First-principles data

Mg2 Ru1 Sc1 in P4mm, tetragonal was studied in DFT (r2SCAN), where its average Bader volume per Sc atom equals 12.5 Å3, its average Bader volume per Mg atom equals 15.4 Å3 and its average Bader volume per Ru atom equals 34.4 Å3.